r2SCAN gives swedenborgite (Be$_{4}$NaSbO$_{7}$) an average Na Bader charge of 0.90 e, an average Be Bader charge of 1.76 e, an average Sb Bader charge of 3.14 e and an average O Bader charge of -1.58 e.
r2SCAN predicts that Pt$_{2}$HfSc (Cmcm) has an average Sc Bader charge of 1.67 e, an average Hf Bader charge of 1.87 e and an average Pt Bader charge of -1.77 e.
r2SCAN predicts that GaZnCuPd (F$\bar{4}$3m) has an average Pd Bader charge of -0.71 e, an average Cu Bader charge of -0.04 e, an average Zn Bader charge of 0.39 e and an average Ga Bader charge of 0.37 e.
r2SCAN predicts that CaAuSi (Imm2) has an average Ca Bader charge of 1.40 e, an average Au Bader charge of -1.20 e and an average Si Bader charge of -0.20 e.
r²SCAN+rVV10 predicts that Rb$_{8}$I$_{4}$Br$_{3}$ (C2/m) has an average Rb Bader charge of 0.80 e, an average I Bader charge of -0.83 e and an average Br Bader charge of -0.87 e.
r2SCAN gives Heusler InNi$_{2}$U an average U Bader charge of 1.27 e, an average Ni Bader charge of -0.66 e and an average In Bader charge of 0.04 e.
r2SCAN gives SnGe$_{2}$O$_{6}$ (C2/c) an average Sn Bader charge of 2.64 e, an average Ge Bader charge of 2.55 e and an average O Bader charge of -1.29 e.
r2SCAN predicts that Ga$_{2}$Rh$_{4}$ScY (P4/mmm) has an average Y Bader charge of 1.60 e, an average Sc Bader charge of 1.58 e, an average Rh Bader charge of -0.93 e and an average Ga Bader charge of 0.27 e.
r²SCAN+rVV10 predicts that AuAsSe (Pca2$_{1}$) has an average Au Bader charge of -0.08 e, an average As Bader charge of 0.34 e and an average Se Bader charge of -0.26 e.
r²SCAN+U predicts that UTl$_{2}$CsBr$_{6}$ (P2$_{1}$/c) has an average Cs Bader charge of 0.87 e, an average Tl Bader charge of 0.71 e, an average U Bader charge of 2.02 e and an average Br Bader charge of -0.72 e.
r2SCAN gives ScYO$_{3}$ (Ibca) an average Y Bader charge of 2.20 e, an average Sc Bader charge of 2.10 e and an average O Bader charge of -1.43 e.
r²SCAN+U predicts that PuCa$_{2}$NaO$_{6}$ (P2$_{1}$/c) has an average Na Bader charge of 0.88 e, an average Ca Bader charge of 1.61 e, an average Pu Bader charge of 2.71 e and an average O Bader charge of -1.14 e.
r2SCAN predicts that AgLi$_{4}$Ge (Cmcm) has an average Li Bader charge of 0.84 e, an average Ag Bader charge of -1.40 e and an average Ge Bader charge of -1.97 e.
r2SCAN predicts that Mg3AuIn (Pm-3m) has an average Mg Bader charge of 1.47 e, an average Au Bader charge of -2.75 e and an average In Bader charge of -1.67 e.
r2SCAN predicts that Zr4TiIn3 (I4/mmm) has an average Zr Bader charge of 0.69 e, an average Ti Bader charge of 0.46 e and an average In Bader charge of -1.08 e.
r2SCAN gives CrLi$_{6}$H$_{8}$ (Fm$\bar{3}$m) an average Li Bader charge of 0.88 e, an average Cr Bader charge of 1.03 e and an average H Bader charge of -0.78 e.